Simulation summary

When Tutton's salt Tl2Fe(SO4)2·6H2O is calculated with r²SCAN+U, the electron effective mass m* is 0.97 m_e.

When ZnTcF6 in R-3 is calculated with r2SCAN, the electron effective mass m* is 6.60 m_e.

When Fr2Tl3Cl5 in C2/m is calculated with r²SCAN+rVV10, the electron effective mass m* is 0.97 m_e.

When K2Nb3Br9 in C2/m is calculated with r²SCAN+rVV10, the electron effective mass m* is 6.10 m_e.